Computed values

PBEsol+DMFT gives the (110) face of V4MnAl (space group P4/mmm, tetragonal) (4.2 Å thick film) a Sommerfeld coefficient γ of 37.938 mJ/(mol K²).

r2SCAN predicts that CoPtSi4 (space group R-3m, rhombohedral) has an energy above the convex hull of 0.0 meV atom⁻¹, a cohesive energy per atom of 5.28 eV atom⁻¹, a N(E_F) of 0.17 per eV per atom, an unrenormalized Sommerfeld coefficient γ_0 of 2.40 mJ/(mol K²), a density of 7.18 g/cm^3 and a heat of formation with spin-orbit effects included of -0.434 eV atom⁻¹.

a learned potential, harmonic, on a structure that the potential relaxed and DFT didn't gives CsMnVO4 (space group R-3, rhombohedral) a first phononic band gap edge ratio from a machine-learned interatomic potential (upper/lower, 1 when there is no gap) of 1.02, a ZPE (MLIP) of 61.6 meV atom⁻¹ and a vibrational entropy at 298 K from a machine-learning potential of 169.4 J/(mol K).

r2SCAN predicts that Cu2IrO5 (space group C2/c, monoclinic) has an energy above the convex hull of 70 meV atom⁻¹, a cohesive energy per atom of 4.33 eV atom⁻¹, a N(E_F) of 0.41 per eV per atom, an unrenormalized Sommerfeld coefficient γ_0 of 7.84 mJ/(mol K²), a density of 8.02 g/cm^3 and a heat of formation with spin-orbit effects included of -0.708 eV atom⁻¹.

r2SCAN+rVV10 gives Ca3BiAs (space group Pmmn, orthorhombic) a constant-volume heat capacity (Cv, 50 K) of 49.0 J/(mol K), a constant-volume heat capacity (Cv, 100 K) of 90.0 J/(mol K), a constant-volume heat capacity (Cv, 200 K) of 114.0 J/(mol K), a constant-volume heat capacity (Cv, 298 K) of 119.5 J/(mol K), a constant-volume heat capacity (Cv, 600 K) of 123.5 J/(mol K) and a constant-volume heat capacity (Cv, 1000 K) of 124.0 J/(mol K).

PBEsol+DMFT predicts that Sc2Fe2Al (space group Immm, orthorhombic) has a Sommerfeld coefficient γ of 33.170 mJ/(mol K²).

r2SCAN predicts that Mg2CrPd8 (space group C2/m, monoclinic) has an energy above the convex hull of 29 meV atom⁻¹, a cohesive energy per atom of 3.97 eV atom⁻¹, a N(E_F) of 0.72 per eV per atom, an unrenormalized Sommerfeld coefficient γ_0 of 18.8 mJ/(mol K²) and a density of 9.51 g/cm^3.

PET-OMAD-S (machine-learned potential) predicts that CuCdAlS3 (space group Cm, monoclinic) has a lowest optical phonon frequency at Γ (imaginary shown as negative) of 57.87 cm⁻¹, a mean linear thermal expansivity at 300 K of 6.127 10⁻⁶/K, an average Grüneisen parameter at 300 K of 0.751, a heat capacity at constant pressure (300 K) of 133.98 J/(mol K) and an entropy at 298.15 K of 184.62 J/(mol K).